DFT-r2SCAN run on B11 ZrAg finished: volume of the unit cell = 80.03 Å³, number of atoms in the cell = 4
PET-OMAD-S (machine-learned potential) run on cadmium zinc selenide (Cd2ZnSe3) in P3m1, no. 156 finished: volume of the unit cell = 157.0 Å³, number of atoms in the cell = 6
DFT-r2SCAN run on Tl2InCr2NbSe8 in C2/m finished: volume of the unit cell (28 atoms) = 770.3 Å³
DFT-PBE run on Zr7NbC4 in R3m finished: volume of the unit cell (hexagonal axes) = 608.9 Å³, number of atoms in the cell = 36
HSE12 run on Ag2 Cd1 Ge1 Te4 in I-42m, no. 121 finished: volume of the unit cell (Z = 2) = 515.6 Å³, volume per atom = 32.22 Å³
DFT-r2SCAN run on Br4 Cd3 F2 in I4/mmm, no. 139 finished: volume of the unit cell = 542.0 Å³, number of formula units Z = 2
PET-OMAD-S (machine-learned potential) run on rock-salt BaSe in Fm-3m finished: volume of the unit cell (8 atoms) = 282.5 Å³, volume per atom = 35.31 Å³
DFT-r2SCAN run on strontium calcium bismuth oxide (Sr2Ca2Bi2O) in I4/mmm, no. 139 finished: volume of the unit cell = 402.4 Å³, number of formula units Z = 2
PET-MAD-S 1.6 (machine-learned potential) run on K2TaNbO6 in Amm2 finished: volume of the unit cell = 258.3 Å³, number of atoms in the cell = 20
r2SCAN+rVV10 run on Ge1 S4 Ta1 in P3m1, no. 156 finished: volume of the unit cell = 118.4 Å³, number of atoms in the cell = 6
DFT-r2SCAN run on Ru-Ir compound Ru3Ir in Immm, no. 71 finished: volume of the unit cell (8 atoms) = 114.7 Å³
DFT-r2SCAN run on vanadium tungsten ruthenium phosphide (V2WRuP4) in P21, no. 4 finished: volume of the unit cell (16 atoms) = 218.4 Å³, volume per atom = 13.65 Å³
PET-MAD-S 1.6+D3(BJ) (machine-learned potential) run on Ag1 Ca1 I1 Te1 in R-3m, no. 166 finished: volume of the unit cell (hexagonal axes) = 766.8 Å³, number of formula units Z = 6
r2SCAN+SOC run on TiNi3Zn2 in P4/mmm finished: volume of the unit cell (6 atoms) = 72.71 Å³, volume per atom = 12.12 Å³
DFT-r2SCAN run on Cr-Ru compound Cr6Ru in R-3m, no. 166 finished: volume of the unit cell (hexagonal axes) = 275.3 Å³, number of atoms in the cell = 21
DFT-PBEsol run on Al3 As1 Ga4 P6 in R3m, no. 160 finished: volume of the unit cell (hexagonal axes) = 864.8 Å³, number of atoms in the cell = 42